{"compound": "Pt", "space_group": "Fm-3m", "system": "+2.25% biaxial strain in the (111) plane, other dimensions held", "method": "DFT (r2SCAN)", "c-axis resistivity–mean free path product [10⁻¹⁶ Ω m²]": 3.406, "strain energy [meV/atom]": 25.78, "average in-plane normal stress (+ tensile, − compressive) [GPa]": 11.19}
{"compound": "tetragonal LaAu2Cd2", "space_group": "I4/mmm, no. 139", "system": "cell parameters taken from LaAu2Ag2", "method": "DFT-PBEsol", "c-axis resistivity–mean free path product [10⁻¹⁶ Ω m²]": 14.12}
{"compound": "trigonal MgHfCu2Ga2", "space_group": "P-3m1, no. 164", "method": "DFT (r2SCAN)", "c-axis resistivity–mean free path product [10⁻¹⁶ Ω m²]": 12.70}
{"compound": "tetragonal Ti3Rh2Pt", "space_group": "P4/mmm, no. 123", "method": "DFT (r2SCAN)", "c-axis resistivity–mean free path product [10⁻¹⁶ Ω m²]": 7.042}
{"compound": "tetragonal MgAg2Zn", "space_group": "P4/mmm, no. 123", "method": "DFT (r2SCAN)", "c-axis resistivity–mean free path product [10⁻¹⁶ Ω m²]": 9.569}
{"compound": "trigonal IrCu2Al3", "space_group": "P-3m1, no. 164", "method": "DFT (r2SCAN)", "c-axis resistivity–mean free path product [10⁻¹⁶ Ω m²]": 14.52}